Simulation summary

Within DFT (r2SCAN), C2InSiTa4 [P-6m2] is found to have a shear modulus of 102 GPa, a Young's modulus of 262 GPa, a Poisson ratio of 0.29, a density of 12.6 g/cm³, a hydrostatic bulk modulus of 204 GPa and a universal anisotropy index of 0.92.
cubic RbBr(110) covered by rhombohedral Al2O3(01-12) was studied in r2SCAN+rVV10 with HSE06 band edges, where its valence offset (film less substrate) equals -0.76 eV and its conduction offset (film less substrate) equals 2.08 eV.